[r²SCAN+rVV10] Ba4SrTe5 in R-3m: elastic constant C11 = 57.2 GPa, elastic constant C12 = 17.1 GPa, elastic constant C13 = 24.9 GPa, elastic constant C33 = 50.2 GPa, elastic constant C44 = 28.1 GPa, elastic constant C14 = 10.9 GPa
[DFT (r2SCAN)] monoclinic Zn8Au3Y3 in C2/m: Re(ε) at 633 nm = -9.9, imaginary permittivity ε″ at 633 nm = 18